Simulation summary

[r²SCAN] monoclinic Hf3SnO8 (P2, #3): 1D u_rms(Hf) at 298 K = 0.059 Å, 1D u_rms(Sn) at 298 K = 0.056 Å, 1D u_rms(O) at 298 K = 0.074 Å
[r²SCAN] hexagonal ThRh2 (P6_3/mmc, #194): 1D u_rms(Th) at 298 K = 0.090 Å, 1D u_rms(Rh) at 298 K = 0.103 Å